Simulation summary

Formula & Symmetry & Method & Theoretical minimum vertical gap between the valence and conduction bands [eV] & Theoretical band gap with SOC [eV] & Theoretical direct band gap with SOC [eV] \\
\hline
Y2Ag3BiSe6 & C2/m, #12 & HSE06 & 1.89 & 1.22 & 1.53 \\